Calculated properties

[DFT (PBEsol)] In5NP4 (Imm2): unit cell volume = 461.3 Å³, number of atoms in the cell = 20, volume per atom = 23.07 Å³
[SG4] NiAu2Cu5 (Pmmm): unit cell volume (Z = 1) = 102.5 Å³
[HSE06 hybrid DFT] Ca2N2H (C2/c): unit cell volume (Z = 4) = 296.3 Å³
[r²SCAN+U] Sr3Ta2V2O12 (P4/mmm): unit cell volume (19 atoms) = 237.1 Å³
[MACE-MPA-0 (machine-learned potential)] Mn4NiCu5 (P3m1) (remark: not the ground state): unit cell volume = 119.3 Å³, number of atoms in the cell = 10
[r2SCAN meta-GGA] Zr2Sb2S (I4/mmm): unit cell volume = 377.7 Å³, number of atoms in the cell = 10, volume per atom = 37.77 Å³
[r2SCAN meta-GGA] YScIn2N4 (R-3m): unit cell volume (hexagonal axes, Z = 3) = 306.9 Å³, volume per atom = 12.79 Å³
[r²SCAN+rVV10] Cd2AlSbTe2 (P3m1): unit cell volume = 195.4 Å³, number of atoms in the cell = 6
[r2SCAN meta-GGA] Ca2PdGe (Amm2): unit cell volume (Z = 2) = 201.1 Å³
[rev-vdW-DF2] Pb2S3 (C2/m): unit cell volume (10 atoms) = 272.2 Å³, volume per atom = 27.22 Å³
[r²SCAN+rVV10] CaLaAsTe (P42/mmc): unit cell volume = 490.6 Å³, number of formula units Z = 4
[TM] ordered Cd0.25Hg0.75S0.5Te0.5 (Amm2): unit cell volume = 480.4 Å³, number of atoms in the cell = 16
[DFT (PBE)] VIr3 (I4/mmm): unit cell volume (Z = 2) = 113.0 Å³
[MACE-MPA-0 (machine-learned potential)] L10 PdPt: unit cell volume = 30.88 Å³, number of formula units Z = 1
[DFT (PBE)] ordered Cd0.5Zn0.5Te (P3m1): unit cell volume = 131.2 Å³, number of atoms in the cell = 4
[DFT-LDA] TiW2MoS2Se6 (Pmm2): unit cell volume = 227.3 Å³, number of atoms in the cell = 12, volume per atom = 18.94 Å³